Calculated properties

crystal & space group & theory & remark & result \\
\hline
triclinic Ga4Mg9Ni6O21 & P1 & hybrid DFT (HSE06) & the magnetic order is undecided & total magnetic moment 0.00 μB/formula unit \\
Li7Ni9Sb8 & Fm-3m & DFT (PBE) & - & total magnetic moment 0.00 μB per formula unit \\
monoclinic Cl6In3V & P2_1/c & r2SCAN+U+rVV10 & - & magnetic moment 2.0 μB/formula unit \\
orthorhombic B4UW & Cmmm & BLYP & doubtful; other calculations of this phase find no net moment & total magnetic moment 0.89 μB per formula unit \\
Ti2GeO5 & Pca21 & r2SCAN+U & - & net moment per formula unit 0.00 μB \\
monoclinic Ag32RuSe32Sn7 & Cm & r2SCAN+rVV10 & - & net magnetic moment per f.u. 0.00 μ_B \\
trigonal strontium bromoiodide (SrIBr) & P-3m1 & vdW-DF-cx & - & total magnetic moment 0.00 μB per formula unit \\
orthorhombic HfO5Y2 & Cmcm & DFT (r2SCAN) & - & magnetic moment per formula unit 0.00 μB \\
tetragonal Cu2Mn2N & P4/mmm & MS1 & another spin order may be lower & total magnetic moment 6.68 μB per formula unit \\
rhombohedral Co2FeNi4 & R-3m & DFT (PBEsol) & another spin order may be lower & magnetic moment 8.25 μB/formula unit \\
triclinic AgIn3Te5 & P1 & hybrid DFT (HSE06) & - & net moment 0.00 μB/formula unit \\
double perovskite Ba2FeO6W & Fm-3m & AM05 & - & total magnetic moment per formula unit 4.0 μB \\
rhombohedral Ni2Rh3 & R-3m & DFT (r2SCAN) & another spin order may be lower & net moment per formula unit 2.48 μB \\
monoclinic Cl6In2Pu & P2_1/c & r2SCAN+U & - & magnetic moment per formula unit 4.00 μB \\
Li2Sr2Ca2Ge2Te4Se3 & R-3m & r2SCAN+rVV10 & - & magnetic moment 0.00 μB per formula unit \\
tetragonal Cu2ScTi & P4/mmm & vdW-DF-cx & - & total magnetic moment 0.44 μB per formula unit \\
CoNiZn2 & P4/mmm & TM & other calculations of this phase find no net moment & total magnetic moment 1.20 μB/formula unit \\
tetragonal As2Cd4CsI3 & P4_2/mmc & r2SCAN+rVV10 & - & net magnetic moment per f.u. 0.00 μ_B \\
kagome Fe3Sn2 & R-3m & BLYP & - & net magnetic moment 6.23 μB per formula unit \\
cubic CoMn4Ni3 & Im-3m & DFT (r2SCAN) & - & total magnetic moment 18.98 μB per formula unit \\
Na5Fe4O8 & P1 & DFT (r2SCAN) & - & net magnetic moment 1.00 μB/formula unit \\
Sc2MnFeO6 & R3 & DFT (PBE) & not the ground state & magnetic moment 7.0 μB per formula unit \\
tetragonal NiPtW & P4/nmm & optB88-vdW+SOC & - & magnetic moment 0.50 μB/formula unit \\
CrCo2GaC & P4/mmm & hybrid DFT (HSE06) & - & magnetic moment per formula unit 5.74 μB \\
cubic CaLi & Pm-3m & DFT (LDA) & - & total magnetic moment 0.00 μB per formula unit \\
monoclinic Ni2O5S & C2/m & r2SCAN+U & - & net magnetic moment 0.00 μB/formula unit \\
V2Mn3CoGa2 & R3m & DFT (r2SCAN) & - & magnetic moment 7.70 μB per formula unit \\
Ba2LaSc4In3O2 & I4/mmm & DFT (r2SCAN) & - & total magnetic moment per formula unit 0.00 μB \\
Sr2Zn6Si3 & P-62m & DFT (r2SCAN) & - & total magnetic moment per formula unit 0.00 μB \\
Mo3WO8 & Pm-3m & HISS & doubtful: the cells may be in different spin or electronic states, so their differences needn't come from the stated change; another spin order may be lower & total spin moment per formula unit 4.00 μB \\
ZnCdFe4O8 & F-43m & DFT (PBEsol) & not the ground state & magnetic moment 16.25 μB/formula unit \\
monoclinic CuMo2P & C2/m & DFT (r2SCAN) & - & magnetic moment per formula unit 0.00 μB \\